First-principles data

formula	space group	case	functional	remark	result
Hf<sub>2</sub>S<sub>3</sub>Se<sub>3</sub>Sn	#156	(0001) plane strained biaxially by +3%, remaining dimensions unchanged	r²SCAN+D3(BJ)	-	frequency of the lowest Γ-point optical mode (negative values denote imaginary frequencies) 15.83 cm-1
AuNiY	#12	-	r2SCAN	-	incompressibility 111 GPa
SrBi2SnS6	R3	-	r²SCAN+rVV10	-	S 3p electron count per atom (filled states) 4.8; barycentre of the filled part of the S 3p band referenced to the valence band edge E<sub>v</sub> -2.23 eV
CoSb<sub>2</sub>Sc<sub>6</sub>(10-10)	#189	-	r2SCAN	-	workfunction 3.3 eV
FePtGa2	P21	-	r2SCAN	-	incompressibility 147 GPa
GeTiY	#129	-	r2SCAN	-	shear modulus G 60.6 GPa; Young modulus 149 GPa; Poisson's ratio 0.23; mass density 5.50 g/cm³; bulk modulus of elasticity 91.5 GPa; A<sub>U</sub> 0.56
S<sub>2</sub>Se<sub>4</sub>TiZr<sub>2</sub>	#156	point defect Ta<sub>Zr</sub> (next to 6 Se), 1 out of 8	rev-vdW-DF2	doubtful: it includes the strain energy of another functional's geometry	substitutional energy 1.6 eV
CuLa<sub>2</sub>Zn	#160	-	HSE06+D3(BJ)	doubtful: it relaxed to a cell whose proportions differ from the given one's by over 8%	frequency of the lowest Γ-point optical mode (negative values denote imaginary frequencies) 89.54 cm-1